{"compound": "cubic Na3SbO3", "space_group": "I-43m", "system": "vacant oxygen site (VO)", "method": "r2SCAN with HSE06 band edges", "remark": "further charges may be stable", "full width at half maximum of the emission band at 300 K for electron capture at charge +1 [eV]": 0.45}
{"compound": "zinc-blende SiC", "system": "platinum interstitial (Pt_i)", "method": "DD-RSH-CAM", "remark": "further charges may be stable", "emission bandwidth at 300 K for hole capture by a center of charge 0 [eV]": 0.38}
{"compound": "Sr2YTaO6", "space_group": "P21/c", "system": "F on O's site, site 4e at 0.18 0.02 0.27", "method": "r2SCAN with HSE06 band edges", "remark": "further charges may be stable", "emission bandwidth at 300 K for hole capture by a center of charge 0 [eV]": 0.71}
{"compound": "trigonal ZnMgSeS", "space_group": "P3m1", "system": "vanadium at the magnesium position", "method": "r2SCAN with HSE06 band edges", "emission bandwidth at 300 K for hole capture by a center of charge 0 [eV]": 0.41}
{"compound": "Ba2LaTaO6", "space_group": "P21/c", "system": "F on O's site, site 4e at 0.2 0.0 0.27", "method": "r2SCAN with HSE06 band edges", "remark": "further charges may be stable", "emission bandwidth at 300 K for hole capture by a center of charge 0 [eV]": 0.58}
{"compound": "Mg2SiO4", "space_group": "Fd-3m", "system": "Si on Mg's site", "method": "r2SCAN with HSE06 band edges", "emission bandwidth at 300 K for hole capture by a center of charge 0 [eV]": 0.92}
{"compound": "RbNa2TmF6", "space_group": "R3", "system": "O on F's site, site 9b at 0.01 0.34 0.13", "method": "r2SCAN with HSE06 band edges", "emission bandwidth at 300 K for hole capture by a center of charge -1 [eV]": 0.78}
{"compound": "α-quartz GeO2", "space_group": "P3121", "system": "Al on Ge's site", "method": "hybrid DFT (HSE06)", "full width at half maximum of the emission band at 300 K for electron capture at charge 0 [eV]": 0.76}